Calculated properties

In2GaAs3(100) slab in I-4m2, #119, In2GaAs3 termination above In2GaAs3 by r2SCAN+rVV10 => outward relaxation of surface In atoms relative to the slab center -0.44 Å, outward relaxation of surface Ga atoms relative to the slab center -0.51 Å
Fe3Al2Si3(10-1) slab in P-1, #2, FeAl termination above Si by r²SCAN => outward relaxation of surface Al atoms relative to the slab center 0.01 Å, outward relaxation of surface Fe atoms relative to the slab center -0.29 Å
CaBi2(021) slab in Cmcm, #63, Bi termination above Bi and Ca by r2SCAN+rVV10 => outward relaxation of surface Bi atoms relative to the slab center -0.06 Å
Fe2NiPd in P4/mmm, (111) surface, ending in Fe2NiPd over Fe2NiPd by r²SCAN => outward relaxation of surface Fe atoms relative to the slab center -0.03 Å, outward relaxation of surface Ni atoms relative to the slab center -0.11 Å, outward relaxation of surface Pd atoms relative to the slab center 0.02 Å
Zr5Sn3P(10-10) slab in P63/mcm, #193, Sn termination above Zr by r²SCAN => outward relaxation of surface Sn atoms relative to the slab center 0.05 Å
NbFe6Ge6(0001) slab in P6/mmm, #191, a half layer of Ge termination above Ge by r²SCAN => outward relaxation of surface Ge atoms relative to the slab center 0.10 Å
AuPO4 in C2/c, (11-1) surface, ending in O (out of PO2) over PO (out of PO2) and O by r²SCAN => outward relaxation of surface O atoms relative to the slab center -0.84 Å
Lu2ZnO4 in C2/m, (311) surface, ending in ZnO (out of ZnO4) over 3 O (out of ZnO4) and 2 Lu by r²SCAN => outward relaxation of surface Zn atoms relative to the slab center -0.31 Å, outward relaxation of surface O atoms relative to the slab center -0.09 Å
Sc5SeS4(001) slab in Immm, #71, a half layer of ScSe termination above S by r²SCAN => outward relaxation of surface Sc atoms relative to the slab center -0.40 Å, outward relaxation of surface Se atoms relative to the slab center 0.19 Å
IrSiSe(010) slab in P21/c, #14, Si termination above Se by r²SCAN => outward relaxation of surface Si atoms relative to the slab center -0.05 Å
Ir2AuZn3 in Cmmm, (110) surface, ending in half a plane of Au over Zn by r²SCAN => outward relaxation of surface Au atoms relative to the slab center -0.10 Å
thallium gallium telluride (TlGaTe2) in I4/mcm, #140, (110) surface, a half layer of Tl termination above Te by r2SCAN+rVV10 => outward relaxation of surface Tl atoms relative to the slab center -0.37 Å
zinc-blende AlAs in F-43m, (100) surface, ending in half a plane of Al over As by r²SCAN => outward relaxation of surface Al atoms relative to the slab center -1.36 Å
TaW in Imma, (001) surface, ending in W over Ta by r²SCAN => outward relaxation of surface W atoms relative to the slab center -0.14 Å
wolframite-type scandium niobate(011) slab in P2/c, #13, O termination above Sc by r²SCAN => outward relaxation of surface O atoms relative to the slab center -0.03 Å
hexagonal InGaO3 in P63/mmc, (10-11) surface, ending in half a plane of In over 2 O by r²SCAN => outward relaxation of surface In atoms relative to the slab center -0.46 Å
YRu4Sn6 in I-42m, (001) surface, ending in 2 Sn over 2 Ru by r²SCAN => outward relaxation of surface Sn atoms relative to the slab center -0.01 Å
Ba3GeO5(101) slab in I4/mcm, #140, a half layer of O termination above O and Ba by r²SCAN => outward relaxation of surface O atoms relative to the slab center -0.43 Å
La3Ir2(11-26) slab in R-3, #148, La3Ir termination above La3Ir4 by r²SCAN => outward relaxation of surface Ir atoms relative to the slab center -0.79 Å
Sc6SeS5(10-1) slab in C2/m, #12, Sc6SeS5 termination above Sc6SeS5 by r²SCAN => outward relaxation of surface Se atoms relative to the slab center 0.30 Å
scandium monotelluride (ScTe) in P63/mmc, #194, (0001) surface, a half layer of Te termination above Sc by r²SCAN => outward relaxation of surface Te atoms relative to the slab center 0.04 Å
Y11Sn10(001) slab in I4/mmm, #139, a half layer of Sn termination above 4 Y by r²SCAN => outward relaxation of surface Sn atoms relative to the slab center -0.04 Å
Na3CoO3(100) slab in P-1, #2, Na termination above Co by r2SCAN+U => outward relaxation of surface Na atoms relative to the slab center -0.06 Å
Pd4Si(010) slab in Cmmm, #65, 2 Pd termination above Si by r²SCAN => outward relaxation of surface Pd atoms relative to the slab center -0.12 Å
CdCl2-type NiI2 in R-3m, (10-110) surface, ending in I over Ni by r2SCAN+U+rVV10 => outward relaxation of surface I atoms relative to the slab center -0.01 Å
BaTe2F10(40-1) slab in C2/c, #15, F (out of 3 F) termination above TeF (out of TeF2), F (out of TeF2), 2 F (out of 3 F) and Ba by r2SCAN+rVV10 => outward relaxation of surface F atoms relative to the slab center -0.07 Å
LaNi2Al3 in Cmcm, (111) surface, ending in NiAl2 over Al by r²SCAN => outward relaxation of surface Ni atoms relative to the slab center -0.11 Å, outward relaxation of surface Al atoms relative to the slab center -0.01 Å
barite-type barium tetrafluoroberyllate(210) slab, F termination above F and BaBeF by r²SCAN => outward relaxation of surface F atoms relative to the slab center 0.03 Å
GeAsSe(001) slab in Pnna, #52, 2 Se termination above 2 As by r2SCAN+rVV10 => outward relaxation of surface Se atoms relative to the slab center 0.03 Å
K4GeO4 in P-1, (101) surface, ending in K over K and 2 O by r²SCAN => outward relaxation of surface K atoms relative to the slab center -0.41 Å
magnesium perchlorate (Mg(ClO4)2) in P21/c, #14, (011) surface, O termination above a half layer of O, Cl and 2 O by r²SCAN => outward relaxation of surface O atoms relative to the slab center -0.06 Å
Sc3CuO in P4/mbm, (100) surface, ending in Sc over ScCuO by r²SCAN => outward relaxation of surface Sc atoms relative to the slab center -0.16 Å